Calculated properties

Crystal; Theory; Remark; Calculated optical gap E_opt from G_0W_0 plus the Bethe-Salpeter equation [eV]; observed
cristobalite-like BPO₄; G0W0 with the Bethe-Salpeter equation (from r²SCAN); estimated for the indirect exciton, with the direct one at 10.38 eV; 10.15; -
cubic BaSnO₃; G0W0 with the Wannier-Mott model (from r²SCAN); estimated for the indirect exciton, with the direct one at 3.30 eV, and with the binding by the Wannier-Mott model; 2.84; band gap = 3.1 eV (perovskite)